First-principles data

Within r2SCAN+rVV10, KCeHgCl6 (space group P-31c) is found to have a number of electrons in occupied 3p states per K atom of 6.0, a DOS-weighted average of E − E_VBM over occupied K 3p states of -13.55 eV, a number of electrons in occupied 5d states per Ce atom of 1.5, a number of electrons in occupied 4f states per Ce atom of 1.2, a DOS-weighted average of E − E_VBM over occupied Ce 4f states of -0.35 eV and a number of electrons in occupied 5d states per Hg atom of 10. Within r²SCAN, NbY3O7 (space group P-1, no. 2) is found to have a hole effective mass at 17° from the b axis of 1.9 m_e, a valence-band hole effective mass at an angle of 12° to c of 5.9 m_e and a m_h at 18° to the (100) plane normal of 12 m_e.